{"formula": "YRhBi₂", "sg": "I4/mmm, no. 139", "xc": "r²SCAN+rVV10", "C11 [GPa]": 122, "C12 [GPa]": 62.5, "C13 [GPa]": 52.5, "C33 [GPa]": 104, "C44 [GPa]": 17.3, "C66 [GPa]": 42.8}
{"formula": "Cs₂Mo₇O₂₂", "sg": "C2/c, no. 15", "xc": "r²SCAN", "C46 [GPa]": 9.2}
{"formula": "YCuAg2", "sg": "Cmcm", "xc": "r²SCAN", "C11 [GPa]": 123, "C12 [GPa]": 73.9, "C13 [GPa]": 83.5, "C22 [GPa]": 145, "C23 [GPa]": 62.2, "C33 [GPa]": 139}
{"formula": "Cu₂GeO₃", "sg": "Cc, no. 9", "xc": "r²SCAN", "C46 [GPa]": -17.0}
{"formula": "La₂NiAg", "sg": "P2₁/m, no. 11", "xc": "r²SCAN", "C44 [GPa]": 10.4, "C55 [GPa]": 8.5, "C66 [GPa]": 15.7, "C15 [GPa]": 4.9, "C25 [GPa]": 3.5, "C35 [GPa]": -0.9}
{"formula": "K₂SnS₃", "sg": "P1̄, no. 2", "xc": "r²SCAN+rVV10", "C24 [GPa]": 8.1, "C25 [GPa]": -1.1, "C26 [GPa]": -0.2, "C34 [GPa]": -1.2, "C35 [GPa]": 0.9, "C36 [GPa]": 0.4}
{"formula": "Sc2Ir2Ga3Ge", "sg": "Cm", "xc": "r²SCAN", "C44 [GPa]": 84.0, "C55 [GPa]": 67.0, "C66 [GPa]": 34.3, "C15 [GPa]": 1.0, "C25 [GPa]": 3.8, "C35 [GPa]": 1.4}
{"formula": "YPd₂Pt₃", "sg": "P6/mmm, no. 191", "xc": "r²SCAN", "C11 [GPa]": 293, "C12 [GPa]": 143, "C13 [GPa]": 122, "C33 [GPa]": 312, "C44 [GPa]": 60.1}